r²SCAN+U gives BaYCuFeO5 (P4mm) (T/K = 600) a lattice thermal conductivity of 2.6 W/(m K), an isotopically pure lattice thermal conductivity of 2.6 W/(m K), a lattice thermal conductivity in 100 nm grains of 2.2 W/(m K), a lattice thermal diffusivity of 0.84 mm²/s, an isochoric heat capacity of 3.05 MJ/(m³ K) and a heat capacity weighted anharmonic linewidth percent of frequency of 6.7.

HSE06 gives TaWSi2C4 (P3m1) a density of states within about 0.2 eV of the Fermi level of 0.228 states/eV per atom.

r²SCAN+rVV10 predicts that C6H6BNO4 (P2_1/c) has an electron mass (along c) of 4.4 m_e, an electron mass (along b) of 12 m_e and an electron mass (normal to the bc plane) of 14 m_e.

r2SCAN predicts that AgPd2S4 (Fd-3m) has a plasma frequency of 2.75 eV, a rms Fermi velocity of 2.73 ×10⁵ m/s and a resistivity times mean free path of 19.7 ×10⁻¹⁶ Ω m².

r2SCAN gives Ti2FePd9 (P4/mmm) a plasma frequency of 2.35 eV, a rms Fermi velocity of 3.43 ×10⁵ m/s, a resistivity times mean free path of 35.7 ×10⁻¹⁶ Ω m², a lowest plasma frequency of 2.30 eV, a highest plasma frequency of 2.46 eV and a resistivity times mean free path along best axis of 35.6 ×10⁻¹⁶ Ω m².

r2SCAN predicts that inverse spinel MgIn2O4 (P4_122) (T/K = 600) has a lattice thermal conductivity within one 100 nm grain (a) of 3.5 W/(m K), a lattice thermal conductivity within one 100 nm grain (b) of 3.5 W/(m K) and a lattice thermal conductivity within one 100 nm grain (c) of 3.8 W/(m K).

r²SCAN+SOC gives mobile electrons in Y2MgPtO6 (P2_1/c) a Seebeck coefficient at 600 K (doping 1e+18 per cm³) of -771 μV/K, a Seebeck coefficient at 600 K (doping 1e+19 per cm³) of -573 μV/K, a Seebeck coefficient at 600 K (doping 1e+20 per cm³) of -375 μV/K and a Seebeck coefficient at 600 K (doping 1e+21 per cm³) of -183 μV/K.

r²SCAN+rVV10 predicts that a film of MgSiAs2(101) on KPrS2(10-14) has a work of separation of 0.68 J/m², a shortest distance across of 2.32 Å and an interface dipole of 1.48 eV.